Simulation summary

Formula; Symmetry; Functional; Energy separation between the two highest valence bands [eV]
ordered Sr3SbAs0.5P0.5; P21/c; r²SCAN+rVV10; 0.02
nabimusaite (KCa12Si4O18(SO4)2F); -; r2SCAN; 0.00
C16H11NO2; P-1; r²SCAN+rVV10; 0.05
Rb2Pd(NO2)2Cl2; Cmce; r2SCAN; 0.57
Cs2PdH2; I4/mmm; r²SCAN+rVV10; 0.43
C10H10N8O6S; C2/c; r²SCAN+rVV10; 0.00
C16H18N2Zn; P-1; r²SCAN+rVV10; 0.06
thortveitite-type scandium pyrogermanate; -; r2SCAN; 0.05